When ordered K0.5Li2.5P (R-3m) is calculated with DFT (r2SCAN), the conventional cell volume (hexagonal axes) is 409.0 Å³, the number of atoms in the cell is 24 and the volume per atom is 17.04 Å³.
We ran SCAN on Ta3C2 (R3m) and found that its conventional cell volume (hexagonal axes) is 189.1 Å³, its number of atoms in the cell is 15 and its volume per atom is 12.61 Å³.
When TlIn2GaSe4 (I222) is calculated with r²SCAN+rVV10, the conventional cell volume is 426.1 Å³ and the number of formula units Z is 2.
We ran DFT (r2SCAN) on NaNbTe2 (R-3m) and found that its conventional cell volume (hexagonal axes, 12 atoms) is 326.8 Å³.